Calculated properties

Task: estimate the r2SCAN+U and HSE06 result for Co3 Fe1 Se4 (Cm, #8) (remark: signs depend on the cell's orientation).
Answer: piezoelectric charge constant (d<sub>15</sub>) -11.9 pC/N, piezoelectric charge constant (d<sub>24</sub>) 9.0 pC/N, piezoelectric charge constant (d<sub>31</sub>) -3.2 pC/N, piezoelectric charge constant (d<sub>32</sub>) 2.7 pC/N and piezoelectric charge constant (d<sub>33</sub>) -2.6 pC/N